First-principles data

GGA-PBEsol run on HfGeS (space group P4/nmm) finished: min. optical phonon freq. at Γ (imag. as negative) = 92.16 cm⁻¹, average linear CTE at 300 K = 9.045 10⁻⁶/K, linear thermal expansion coefficient perpendicular to the c axis at 300 K = 9.968 10⁻⁶/K, linear expansion coefficient α_∥c at 300 K = 7.200 10⁻⁶/K, average Grüneisen parameter at 300 K = 1.664, heat capacity at constant pressure (300 K) = 70.14 J/(mol K)
r2SCAN meta-GGA run on rhombohedral ordered Hf₀.₅Zr₀.₅Mn₂ (space group R3m) finished: distance to the convex hull = 41 meV atom⁻¹, cohesive energy = 4.30 eV per atom, D(E_F) = 0.76 per eV per atom, Sommerfeld constant without mass enhancement = 5.34 mJ/(mol K²), density = 8.41 g/cc, spin-orbit-corrected formation energy per atom = -0.143 eV per atom
r2SCAN meta-GGA run on HfCu2 (space group P6/mmm) finished: distance to the convex hull = 42 meV atom⁻¹, cohesive energy = 4.86 eV per atom, D(E_F) = 0.41 per eV per atom, Sommerfeld constant without mass enhancement = 2.91 mJ/(mol K²), density = 11.44 g/cc, spin-orbit-corrected formation energy per atom = -0.137 eV per atom
PBEsol+DMFT run on MoCo4Ga3 (space group I4/mmm) finished: Sommerfeld coefficient γ = 51.816 mJ/(mol K²)
harmonic phonons (r²SCAN+U, with PBEsol+U's Born charges) run on rhombohedral Mn4 Ni1 O5 (space group R-3m), element: O finished: first phononic bandgap edge ratio f_upper/f_lower from r2SCAN+U (1 when there is no gap) = 1, r2SCAN+U ZPE = 51.8 meV atom⁻¹, r2SCAN+U vibrational entropy S_vib at 298 K = 220 J/(mol K), harmonic lattice specific heat at T = 298 K at the r²SCAN+U level = 212 J/(mol K), average phonon frequency of O (r2SCAN+U) = 362 cm⁻¹, r2SCAN+U mean force constant of O = 132 N/m
r2SCAN meta-GGA run on rhombohedral Ga1 Ir3 La2 (space group R-3m) finished: distance to the convex hull = 16 meV atom⁻¹, cohesive energy = 6.15 eV per atom, D(E_F) = 0.39 per eV per atom, Sommerfeld constant without mass enhancement = 5.52 mJ/(mol K²), density = 13.36 g/cc, spin-orbit-corrected formation energy per atom = -0.786 eV per atom
r2SCAN meta-GGA run on Y3Rh9Zn3Si2 (space group P-62m) finished: distance to the convex hull = 5 meV atom⁻¹, cohesive energy = 5.23 eV per atom, D(E_F) = 0.35 per eV per atom, Sommerfeld constant without mass enhancement = 13.9 mJ/(mol K²), density = 9.03 g/cc
r2SCAN meta-GGA run on rhombohedral B6 Ba7 Ir1 O18 (space group R-3) finished: isochoric heat capacity C_V at T = 50 K = 141 J/(mol K), isochoric heat capacity C_V at T = 100 K = 294 J/(mol K), isochoric heat capacity C_V at T = 200 K = 458 J/(mol K), isochoric heat capacity C_V at T = 298 K = 554 J/(mol K), isochoric heat capacity C_V at T = 600 K = 698 J/(mol K), isochoric heat capacity C_V at T = 1000 K = 755 J/(mol K)
r²SCAN+rVV10 run on SnS (space group P63mc) finished: distance to the convex hull = 108 meV atom⁻¹, cohesive energy = 3.69 eV per atom, D(E_F) = 0.02 per eV per atom, Sommerfeld constant without mass enhancement = 0.12 mJ/(mol K²), density = 4.61 g/cc, spin-orbit-corrected formation energy per atom = -0.405 eV per atom [observed: SnS (Pnma): cohesive energy 682 kJ/mol, or 3.53 eV per atom (heats of formation), formation enthalpy -100.42 kJ/mol (298 K); SnS (herzenbergite, Pnma): density 5.197 g/cm³ (calculated from cell, X-ray)]
PBEsol+DMFT run on tetragonal B1 Ca1 Pd3 (space group P4mm), +4.5% shear strain between [001] and [110] finished: Sommerfeld coefficient γ = 4.355 mJ/(mol K²)
r2SCAN meta-GGA run on monoclinic Pd3 Pt4 V1 (space group C2/m) finished: distance to the convex hull = 1 meV atom⁻¹, cohesive energy = 5.25 eV per atom, D(E_F) = 0.84 per eV per atom, Sommerfeld constant without mass enhancement = 15.84 mJ/(mol K²), density = 16.19 g/cc, spin-orbit-corrected formation energy per atom = -0.285 eV per atom
r2SCAN meta-GGA run on tetragonal Ag12 In1 Mg3 (space group P4/mmm) finished: distance to the convex hull = 5 meV atom⁻¹, cohesive energy = 2.73 eV per atom, D(E_F) = 0.27 per eV per atom, Sommerfeld constant without mass enhancement = 10.2 mJ/(mol K²), density = 8.69 g/cc